[HISS+SOC] TiNi2 in Fd-3m: volume of the unit cell = 289.1 Å³, number of atoms in the cell = 24
[r2SCAN meta-GGA] C4MoTa4 in I4/m, #87: volume of the unit cell (18 atoms) = 214.2 Å³
[r2SCAN meta-GGA] Cl9Cu2H4Li2Mg2P in P1, #1: volume of the unit cell (20 atoms) = 374.4 Å³, volume per atom = 18.72 Å³
[HSE06 hybrid DFT] NaGdSiS4 in Pnma: volume of the unit cell (Z = 4) = 682.1 Å³
[DFT (PBEsol)] GeN4Si2 in I-42d, #122: volume of the unit cell = 286.9 Å³, number of atoms in the cell = 28
[DFT (PBE)] rhombohedral LAO: volume of the unit cell (hexagonal axes) = 334.8 Å³, number of formula units Z = 6, volume per atom = 11.16 Å³
[r2SCAN meta-GGA] Co2FeNiZr2 in C2/m, #12: volume of the unit cell (Z = 2) = 170.4 Å³, volume per atom = 14.20 Å³
[DFT (PBEsol)] MnV11N6H2 in P1: volume of the unit cell (20 atoms) = 183.6 Å³